r²SCAN+rVV10 run on silver plutonium chloride Ag3PuCl8 (C2/m, no. 12) finished: occupied Cl 3p band center relative to the Fermi level = -2.84 eV
r²SCAN run on ytterbium osmium phosphide YbOs2P2 (I4/mmm, no. 139) finished: occupied P 3p band center relative to the Fermi level = -5.97 eV
r²SCAN run on Zr4GaC2P (P-6m2) finished: occupied C 2p band center relative to the Fermi level = -2.95 eV, occupation n_3p per P atom = 3.8, occupied P 3p band center relative to the Fermi level = -2.93 eV
r²SCAN run on lanthanum europium palladium arsenide LaEuPd2As2 (P-3m1, no. 164) finished: occupied As 4p band center relative to the Fermi level = -2.82 eV